DFT results

Cu2CoMn3(PO4)6 (space group P1) by r²SCAN+U => magnetic moment 0.06 μB/atom
interface between TiN (001) and MoSi-terminated Mo₅Si₃ (110) by r²SCAN+rVV10 => ideal work of separation 2.51 J/m^2, work of adhesion Wad (at most 2γ_metal) 2.51 J/m^2, θc 66 °, interfacial distance 2.07 Å
ZrAgYS₄ (space group #74) by r2SCAN => bulk elastic modulus 67 GPa
amorphous HfO₂-Sc₂O₃-ZrO₂ (29.3 mol% ZrO₂ and 22 mol% Sc₂O₃, balance HfO₂) by r²SCAN with HSE06's shift (remark: a learned potential made the glass) => calculated Tauc-plot optical bandgap 5.211 eV, index of refraction at 633 nm 2.150
PaOSeI (space group R3m) by r²SCAN+SOC => band gap Eg including spin-orbit coupling (r2SCAN) 0.49 eV
CoBe₂Cl₆ (space group #15) by r²SCAN+U => ΔHf -1.42 eV atom⁻¹
AcLiOBr₂ (space group #129) by r²SCAN+SOC => valence-band spin splitting 0.00 meV, spin-splitting parameter α of the valence band 0.00 eV Å, CB spin splitting 0.00 meV, conduction-band spin-splitting constant α 0.00 eV Å
Mg2ZrCo (space group P4mm) by r2SCAN => DOS at the Fermi level 0.46 per eV per atom